- Cs3MnF6 (space group I4/mmm): r²SCAN+U net magnetic moment 0.40 μB per atom
- tetragonal CrNbO4 (space group P-42_1m, no. 113): r2SCAN meta-GGA net magnetic moment 0.00 μB per atom
- Eu3Ir2H12 (space group P-3m1): r2SCAN meta-GGA net magnetic moment 1.24 μB per atom
- MnFe5B3 (space group Cmcm): r2SCAN meta-GGA net magnetic moment 1.57 μB per atom
- orthorhombic TiSn7O16 (space group Immm, no. 71): HSE06 hybrid DFT net magnetic moment 0.00 μB per atom
- orthorhombic La3Ir (space group Pnma, no. 62): r2SCAN meta-GGA net magnetic moment 0.16 μB per atom
- orthorhombic PtNO2F6 (space group Cmmm, no. 65), at 3 GPa: r²SCAN+D3(BJ) net magnetic moment 0.10 μB per atom
- rhombohedral Ce15B8N25 (space group R-3c, no. 167): PBE+D3 net magnetic moment 0.02 μB per atom